In3GaSe3S (space group Pmc21, no. 26)
functional: r2SCAN+D4
cell volume V: 445.1 Å³
number of atoms in the cell: 16
volume per atom: 27.82 Å³

UB2 (space group P6/mmm)
functional: PBEsol
cell volume V: 32.16 Å³
number of formula units Z: 1

TaPt2 (space group Cmcm, no. 63)
functional: r²SCAN
cell volume V (12 atoms): 193.4 Å³

MgZnO2 (space group P-6m2, no. 187)
functional: optB88-vdW
cell volume V: 46.12 Å³
number of atoms in the cell: 4

ScIrTe (space group F-43m, no. 216)
functional: r²SCAN
cell volume V (Z = 4): 250.3 Å³

Mg3HgSe4 (space group R-3m)
functional: PBEsol
cell volume V (hexagonal axes): 505.4 Å³
number of formula units Z: 3
volume per atom: 21.06 Å³

ScPt5As (space group P4/mmm, no. 123)
functional: vdW-DF3-opt1
cell volume V: 113.1 Å³
number of formula units Z: 1

Ta2CTe2 (space group P-3m1)
functional: r2SCAN+rVV10
cell volume V: 98.65 Å³
number of formula units Z: 1

SnH (space group R-3m, no. 166)
functional: r2SCAN+D3(BJ)
cell volume V (hexagonal axes, 12 atoms): 235.0 Å³

NaMg3Fe2H12 (space group Pn-3m)
functional: r²SCAN
cell volume V: 273.6 Å³
number of atoms in the cell: 36

Mn3Sn (space group I4/mmm)
functional: SevenNet-l3i5 (machine-learned potential)
remark: doubtful: it relaxed to a cell whose proportions differ from the given one's by over 8%
cell volume V (Z = 2): 124.7 Å³
volume per atom: 15.59 Å³

perovskite CaMoO3
functional: r²SCAN
cell volume V (Z = 4): 236.8 Å³

Pd2TlTe (space group Pmma, no. 51)
functional: r2SCAN+rVV10
cell volume V (8 atoms): 170.1 Å³
volume per atom: 21.26 Å³

Ca3BAsO3 (space group P63/mmc, no. 194)
functional: LDA
cell volume V (16 atoms): 258.6 Å³

NaSi3BO8 (space group P-1, no. 2)
functional: vdW-DF3-opt2
cell volume V: 295.6 Å³
number of atoms in the cell: 26

PtNiB2 (space group Pmn21, no. 31)
functional: vdW-DF2
cell volume V: 87.03 Å³
number of formula units Z: 2
volume per atom: 10.88 Å³